Simulation summary

Compound & Space group & Theory & Result \\
\hline
half-Heusler HfCoSb & - & r2SCAN & unit-cell volume (Z = 4) 219.1 Å³ \\
AgAl & R3̄m & PET-MAD-S 1.6 (machine-learned potential) & unit-cell volume (hexagonal axes, Z = 3) 99.00 Å³ \\
Y3Ga2N5 & R-3m & PBE & unit-cell volume (hexagonal axes, 30 atoms) 383.7 Å³; volume per atom 12.79 Å³ \\
Hg4TeS3 & P-43m & PBE & unit-cell volume (8 atoms) 234.6 Å³ \\
NaCaNd₃GeS₄ & Cm & r2SCAN & unit-cell volume 499.0 Å³; number of formula units Z 2 \\
Sc2HfNiCu2Al3 & Amm2 & PBEsol & unit-cell volume 284.8 Å³; number of formula units Z 2; volume per atom 15.82 Å³ \\
ZnAlBS₄ & I4̄ & r2SCAN & unit-cell volume 262.2 Å³; number of atoms in the cell 14 \\
Ir7Ga8 & Pm-3m & r2SCAN & unit-cell volume (Z = 1) 216.4 Å³; volume per atom 14.43 Å³ \\